compound & space group & method & result \\
\hline
LaGaGe & P6/mmm & MACE-MPA-0 (machine-learned potential) & unit cell volume (Z = 2) 144.5 Å³ \\
AuBi & P6$_3$/mmc, no. 194 & HISS+SOC & unit cell volume (Z = 2) 102.0 Å³; volume per atom 25.51 Å³ \\
ordered AgZnAl$_{0.5}$Ga$_{0.5}$Te$_3$ & P1, no. 1 & DFT (PBEsol) & unit cell volume (12 atoms) 350.9 Å³; volume per atom 29.24 Å³ \\
K$_2$SrPbGe$_2$O$_7$ & P3, no. 143 & MACE-MPA-0 (machine-learned potential) & unit cell volume 248.8 Å³; number of formula units Z 1; volume per atom 19.14 Å³ \\